Simulation summary

Within r²SCAN+rVV10, CsScI3 (P63/mmc) is found to have a volume of the conventional unit cell of 398.5 Å³ and a number of formula units Z of 2.
Within DFT (PBEsol), Mg6HfO8 (Fm-3m) is found to have a unit cell volume (60 atoms) of 629.6 Å³.
HfAu₂ (I4/mmm) was studied in PET-OMATPES (a learned potential that was trained on r²SCAN), at its own relaxed structure and not DFT's, where its unit cell volume (6 atoms) equals 109.6 Å³ and its volume per atom equals 18.26 Å³.
Mg₃ZnS₄ (P4/mmm) was studied in DFT (PBEsol), where its cell volume V equals 135.7 Å³ and its number of formula units Z equals 1.
LaCeBi (I4/mmm) was studied in DFT (r2SCAN), where its unit cell volume equals 398.6 Å³ and its number of formula units Z equals 4.
Within hybrid DFT (HSE06), Ge₂SeTe (Cm) is found to have a unit cell volume of 202.5 Å³ and a number of formula units Z of 2.
Within DFT (PBEsol), CaRuP (P4/nmm) is found to have a unit cell volume of 110.0 Å³, a number of atoms in the cell of 6 and a volume per atom of 18.34 Å³.
Mg2FeCu3 (R-3m) was studied in DFT (r2SCAN) (remark: not the ground state), where its volume of the unit cell (hexagonal axes) equals 259.0 Å³ and its number of atoms in the cell equals 18.
Ge₂Si₃C₃Sn₂ (P3m1) was studied in rev-vdW-DF2, where its unit cell volume (Z = 1) equals 169.3 Å³.
InSe₃ (P1) was studied in DFT (r2SCAN), where its cell volume equals 244.2 Å³, its number of formula units Z equals 2 and its volume per atom equals 30.52 Å³.
Within r²SCAN+rVV10, NbBO₄ (I4₁/amd) is found to have a unit-cell volume of 211.9 Å³ and a number of formula units Z of 4.
Ti₂Ga₃N₅ (Imm2) was studied in DFT (r2SCAN), where its unit cell volume (Z = 2) equals 234.2 Å³ and its volume per atom equals 11.71 Å³.
Within DFT (r2SCAN), Ag₄Zn₂Si₂Se₃S₅ (P1) is found to have a volume of the conventional unit cell (16 atoms) of 351.9 Å³.
InAlN2 (R3m) was studied in WC, where its volume of the unit cell (hexagonal axes) equals 156.7 Å³ and its number of formula units Z equals 3.
CaBi(PO4)Cl2 (P-1) was studied in DFT (r2SCAN), where its volume of the conventional unit cell equals 339.3 Å³ and its number of formula units Z equals 2.
Within DFT (PBEsol), SnGe₂SiO₈ (P3) is found to have a unit cell volume of 213.9 Å³ and a number of atoms in the cell of 12.
Within r²SCAN+U, orthorhombic BiCrO₃ is found to have a unit cell volume (Z = 4) of 233.2 Å³ and a volume per atom of 11.66 Å³.
Au₄P₂S₆ (P1̄) was studied in optB86b-vdW, where its cell volume equals 271.4 Å³ and its number of atoms in the cell equals 12.
Tl₂CdZnF₆ (P4/mmm) was studied in DFT (r2SCAN), where its cell volume equals 156.3 Å³ and its number of atoms in the cell equals 10.
Cr₂CGe MAX phase (P6₃/mmc) was studied in DFT (PBEsol), where its unit cell volume equals 86.80 Å³, its number of atoms in the cell equals 8 and its volume per atom equals 10.85 Å³.
Al₅NPAs₃ (R3m) was studied in DFT (PBEsol), where its unit cell volume (hexagonal axes) equals 592.1 Å³ and its number of atoms in the cell equals 30.
Within r²SCAN+rVV10, HoAlTeO6 (P312) is found to have a cell volume V of 104.7 Å³ and a number of formula units Z of 1.
YSi₃ (I4/mmm) was studied in DFT (r2SCAN), where its unit cell volume (Z = 8) equals 565.2 Å³.
Within SCAN, stishovite (SiO2) (P42/mnm) is found to have a cell volume (Z = 2) of 46.60 Å³.
Mg₂La₂Pd (I4/mmm) was studied in DFT (PBEsol), where its unit-cell volume (Z = 2) equals 263.0 Å³ and its volume per atom equals 26.30 Å³.
LaScO3 (P63/mmc) was studied in DFT (PBEsol), where its unit cell volume equals 147.8 Å³, its number of formula units Z equals 2 and its volume per atom equals 14.78 Å³.
Within r²SCAN+rVV10, Ho3AsS6 (R3) is found to have a volume of the unit cell (hexagonal axes) of 705.6 Å³ and a number of atoms in the cell of 30.
Co2Zr2TaN5 (C2/m) was studied in DFT (r2SCAN), where its cell volume V equals 222.2 Å³ and its number of atoms in the cell equals 20.
Within r²SCAN+U+rVV10, Tl₂Mn(SO₄)₂·6H₂O (P2₁/c) is found to have a volume of the conventional unit cell of 667.7 Å³, a number of atoms in the cell of 62 and a volume per atom of 10.77 Å³.
Within DFT (PBE), Li₂TaNbO₆ (I4mm) is found to have a conventional cell volume of 254.0 Å³, a number of formula units Z of 2 and a volume per atom of 12.70 Å³.
Within DFT (PBEsol), NbTiMo₂ (Cmmm) is found to have a cell volume of 126.8 Å³, a number of formula units Z of 2 and a volume per atom of 15.85 Å³.
K₂BiCrSe₄ (P2/m) was studied in r²SCAN+rVV10, where its unit-cell volume (Z = 1) equals 214.2 Å³.